According to LDA, AgCu2AsSe4 (space group I-42m, tetragonal) has a unit-cell volume (Z = 2) of 350.2 Å³ and a volume per atom of 21.89 Å³. At the r²SCAN level, In2SiO5 (space group Immm, orthorhombic) shows a unit-cell volume (16 atoms) of 191.7 Å³. At the PBE level, Ba2Al5 (space group Cmcm, orthorhombic) shows a unit-cell volume of 794.4 Å³ and a number of formula units Z of 4. According to r²SCAN, NaYSn (space group P63/mmc, hexagonal) has a unit-cell volume of 161.2 Å³ and a number of atoms in the cell of 6.